DFT results

Compound & Symmetry & Functional & Result \\
\hline
tetragonal Ba$_{3}$PbCl$_{8}$ & I4/mmm & DFT-r2SCAN & unit cell volume 763.7 Å³; number of atoms in the cell 24 \\
orthorhombic InGa$_{3}$P$_{2}$Sb$_{2}$ & Cmm2 & B3PW91 & unit cell volume 414.3 Å³; number of atoms in the cell 16; volume per atom 25.89 Å³ \\